DFT results

tetragonal ScAsSe [I4/mmm] was studied in DFT (r2SCAN), where its frequency of the lowest Γ-point optical mode (negative values denote imaginary frequencies) equals -205.8 1/cm.

cubic YAg2In [Fm-3m] was studied in DFT (r2SCAN), where its average Bader volume per Y atom equals 15.6 Å^3, its average Bader volume per Ag atom equals 22.8 Å^3 and its average Bader volume per In atom equals 22.8 Å^3.

La2Pd4AlSn [P-3m1] was studied in DFT (r2SCAN), where its density of states at the Fermi energy equals 0.59 per eV per atom.

Within DFT (r2SCAN), orthorhombic KCaNb2O6F [Imma] is found to have a hull distance of 13 meV/atom, a cohesive energy of 6.17 eV per atom and a density of 4.29 g/cm³.

Within r2SCAN+U, orthorhombic ferric oxide [Pna21] is found to have a spontaneous polarisation of 20.2 μC cm⁻², a switching energy barrier ΔE (upper limit) of 16.1 meV/atom, a polar double-well depth (upper bound) of 16.1 meV/atom, an intrinsic coercive field E_c (upper bound) of 18.6 MV/cm and a total-energy difference E(nonpolar reference) − E(polar) of 16.1 meV/atom.

Within DFT (r2SCAN), cubic Be3ZnSe4 [P-43m] is found to have a volume per atom of 18.5 Å3/atom.

Within DFT-PBEsol, orthorhombic WGeSi [Fdd2] is found to have a frequency of the lowest Γ-point optical mode (negative values denote imaginary frequencies) of 127.7 1/cm.

Within rev-vdW-DF2, the (110) surface of TiHfNbC3 [I4mm] (8.9 Å film) (remark: doubtful: it includes the strain energy of another functional's geometry) is found to have a surface energy σ of 1.87 J m⁻².

Within HSE06@PBE, the (100) surface of Mg2SSe [Pmmn] (9.4 Å film) is found to have a computed minimum direct energy gap of 2.078 eV.

a-S-Sb-Ge-Se (26 at.% Sb, 20 at.% Ge and 5 at.% Se, balance S) was studied in r2SCAN+rVV10 (remark: a learned potential made the glass), where its harmonic specific heat at 100 K equals 0.229 J g⁻¹ K⁻¹, its harmonic specific heat at 150 K equals 0.286 J g⁻¹ K⁻¹, its harmonic specific heat at 200 K equals 0.318 J g⁻¹ K⁻¹, its harmonic specific heat at 250 K equals 0.337 J g⁻¹ K⁻¹, its harmonic specific heat at 300 K equals 0.348 J g⁻¹ K⁻¹ and its harmonic specific heat at 400 K equals 0.361 J g⁻¹ K⁻¹.

Within hybrid DFT (HSE06), monoclinic ordered Sn0.75Ge0.25Te [P2/c] (under uniaxial strain of +1.5% in the [001] direction) is found to have a computed E_g of 0.38 eV.

Within DFT (r2SCAN), Zr-Cu-Ta-P metallic glass (31 at.% Cu, 19 at.% Ta and 18 at.% P, balance Zr) (remark: a learned potential made the glass) is found to have a density of 8.762 g/cm³ and a formation energy of -0.400 eV per atom.

Within PET-OMat-S (machine-learned potential), a (100) slab of orthorhombic V2TiMoO8 [Cmm2] (9.7 Å thick) is found to have a surface energy σ of 0.78 J m⁻².

Within r2SCAN+rVV10, TeO2(101) (P41212) with a RuO2(100) (P42/mnm) overlayer is found to have a shortest interatomic distance across the interface of 1.95 Å and an interface dipole potential step ΔV of 0.636 eV.

eta-AuSn4 [Ccce] was studied in r2SCAN, from the Fermi surface, where its average plasma frequency ω_p equals 5.47 eV.

monoclinic Na2Sr2USe6 [C2/m] was studied in r2SCAN+rVV10, where its ΔE_f equals -1.61 eV per atom.

tetragonal CaAuGaAl2 [I4mm] was studied in DFT (r2SCAN), where its density of states at the Fermi energy equals 0.31 per eV per atom.

Within DFT (r2SCAN), tetragonal Y2Ru5SnB2 [P4/mbm] is found to have an electric field gradient V_zz at Y of 10.0 ×10²¹ V/m², an Y quadrupolar asymmetry parameter η_Q of 0.61, an electric field gradient V_zz at Sn of 12.5 ×10²¹ V/m², a Sn quadrupolar asymmetry parameter η_Q of 0.00, an electric field gradient V_zz at B of -0.14 ×10²¹ V/m² and a B quadrupolar asymmetry parameter η_Q of 0.86.

rhombohedral Na4Sc3TcO8 [R-3m] was studied in DFT (r2SCAN), where its unsigned quadrupole coupling constant (QCC) of Tc equals 53.2 MHz and its frequency of the uppermost Tc NQR line equals 8.78 MHz.

orthorhombic Ba4Te3Se [Cmmm] was studied in r2SCAN and r2SCAN+rVV10, where its electronic contribution to the dielectric constant equals 5.26, its lattice contribution to the permittivity ε_latt equals 6.45, its n equals 2.29, its n_max − n_min equals 0.002, its reflectivity below the band gap equals 0.154 and its electronic part of the polarisability (α_el) equals 46.3 Å³ per formula unit.

hexagonal molybdenum dinitride [P63/mmc] (600 K) was studied in DFT (r2SCAN), where its 50% thermal conductivity accumulation frequency at 100 nm grain size equals 210 1/cm and its 90% thermal conductivity accumulation frequency at 100 nm grain size equals 313 1/cm.

Within hybrid DFT (HSE06), CuAlTe2(110) (I-42d) covered by CuGaTe2(110) (I-42d) is found to have a valence band offset ΔE_v (positive if lower in CuAlTe2) of 0.24 eV.

Within DFT (r2SCAN), HfS3 [P21/m] is found to have a hole Fröhlich mass of 0.89 mₑ and an electron Fröhlich mass of 0.95 mₑ.

hexagonal WMoTe2S2 [P-6m2] (300 K) was studied in r2SCAN+rVV10, where its median MFP of heat-carrying phonons equals 180 nm, its thermal-conductivity-weighted median phonon group velocity equals 2.5 km/s and its thermal-conductivity-weighted median phonon lifetime equals 50 ps.